DFT results

DFT-PBEsol predicts that Ta2N3 [P-4m2] has a conventional cell volume (5 atoms) of 50.45 Å³ and a volume per atom of 10.09 Å³.
DFT (r2SCAN) gives triclinic FeAuC$_3$N$_3$ [No. 2] a volume of the unit cell of 278.1 Å³ and a number of formula units Z of 2.
revTPSS gives MgHg2Zn2S5 [Imm2] a volume of the unit cell of 454.6 Å³, a number of atoms in the cell of 20 and a volume per atom of 22.73 Å³.
optB86b-vdW gives antiferroelectric KCN a cell volume V of 132.7 Å³ and a number of formula units Z of 2.
r²SCAN+rVV10 gives monoclinic InRu$_2$Sb$_5$ [No. 4] a unit-cell volume of 1905 Å³ and a number of atoms in the cell of 80.
PET-OMat-S (machine-learned potential) gives tetragonal Ti$_2$ZrHf$_3$N$_6$ [No. 123] a unit cell volume (12 atoms) of 134.0 Å³ and a volume per atom of 11.17 Å³.
DFT-PBEsol predicts that tetragonal SnInPt [No. 123] has a volume of the unit cell of 263.5 Å³ and a number of atoms in the cell of 12.
DFT-PBEsol predicts that rhombohedral In$_5$BAlN$_7$ [No. 160] has a volume of the conventional unit cell (hexagonal axes) of 459.5 Å³ and a number of formula units Z of 3.
PBE+rVV10L gives trigonal Ge$_2$SbGaTe$_5$ [No. 156] a conventional cell volume (Z = 1) of 255.1 Å³.
DFT (r2SCAN) predicts that monoclinic ZrCs$_2$Cl$_4$Br$_2$ [No. 12] has a volume of the conventional unit cell of 598.3 Å³ and a number of formula units Z of 2.
hybrid DFT (HSE06) gives orthorhombic Zn$_2$Li$_4$Te$_3$Se [No. 42] a volume of the conventional unit cell of 946.8 Å³ and a number of atoms in the cell of 40.
r²SCAN+rVV10 gives trigonal BiI$_3$ [No. 162] a volume of the conventional unit cell of 344.0 Å³ and a number of atoms in the cell of 8.
r²SCAN+rVV10 gives tetragonal SnHg$_2$Sc [No. 123] a unit cell volume of 86.72 Å³, a number of atoms in the cell of 4 and a volume per atom of 21.68 Å³.
DFT-PBEsol gives monoclinic SnInAu$_6$Sc$_8$ [No. 12] a cell volume V of 627.3 Å³, a number of formula units Z of 2 and a volume per atom of 19.60 Å³.
r²SCAN+rVV10 gives tetragonal RuNiCaGe$_2$ [No. 119] a unit cell volume of 169.2 Å³ and a number of formula units Z of 2.
DFT (r2SCAN) predicts that orthorhombic ordered Ga$_{0.5}$Al$_{0.5}$As [No. 33] has a volume of the unit cell (16 atoms) of 365.1 Å³ and a volume per atom of 22.82 Å³.
vdW-DF-C09 gives orthorhombic AlLi$_2$ [No. 65] a unit-cell volume (12 atoms) of 198.7 Å³.
DFT (r2SCAN) gives Cd4SnS5 [Imm2] a volume of the conventional unit cell (Z = 2) of 536.9 Å³.
DFT-PBEsol gives orthorhombic In$_2$AgSbTe$_2$ [No. 36] a conventional cell volume of 813.4 Å³, a number of atoms in the cell of 24 and a volume per atom of 33.89 Å³.
DFT-PBEsol gives monoclinic ZrInF$_5$ [No. 8] a unit cell volume (Z = 2) of 295.0 Å³.
PET-MAD-S 1.6+D3(BJ) (machine-learned potential) gives monoclinic C$_7$H$_5$AtO$_2$ [No. 4] a unit-cell volume of 359.5 Å³ and a number of atoms in the cell of 30.
DFT-PBEsol predicts that monoclinic ordered Pd$_2$Al$_{1.5}$Ga$_{1.5}$ [No. 7] has a volume of the unit cell of 317.1 Å³, a number of atoms in the cell of 20 and a volume per atom of 15.85 Å³.
GFN1-xTB (tight binding) gives tetragonal ZrS [No. 129] a volume of the conventional unit cell (4 atoms) of 79.95 Å³.
DFT-PBE gives orthorhombic Mn$_4$Ta$_3$C$_7$ [No. 63] a cell volume V (Z = 4) of 547.1 Å³ and a volume per atom of 9.770 Å³.
DFT-PBEsol predicts that rhombohedral Sn$_2$Pd$_3$Ag$_3$ [No. 160] has a volume of the unit cell (hexagonal axes, 24 atoms) of 401.6 Å³ and a volume per atom of 16.73 Å³.
r²SCAN+rVV10 predicts that PtSc6Br10 [P-1] has a cell volume of 454.6 Å³ and a number of atoms in the cell of 17.
DFT (r2SCAN) gives paralstonite BaCa(CO₃)₂ a cell volume V of 400.5 Å³ and a number of atoms in the cell of 30.
SevenNet-l3i5+D3(BJ) (machine-learned potential) gives monoclinic LiRbCsSb [No. 11] (remark: doubtful: it relaxed to a cell whose proportions differ from the given one's by over 8%) a volume of the unit cell of 315.9 Å³ and a number of atoms in the cell of 8.
DFT (r2SCAN) gives tetragonal Ag$_2$CsSb$_2$ [No. 139] a volume of the unit cell of 292.0 Å³ and a number of atoms in the cell of 10.
DFT (r2SCAN) gives orthorhombic SnRh$_5$ [No. 65] a cell volume V (Z = 2) of 175.6 Å³ and a volume per atom of 14.63 Å³.
SCAN gives CsCl-type CuPd a conventional cell volume of 26.06 Å³ and a number of atoms in the cell of 2.
MACE-MPA-0+D3(BJ) (machine-learned potential) predicts that rhombohedral SiGeSb$_2$Se$_6$ [No. 146] has a volume of the unit cell (hexagonal axes) of 788.3 Å³, a number of atoms in the cell of 30 and a volume per atom of 26.28 Å³.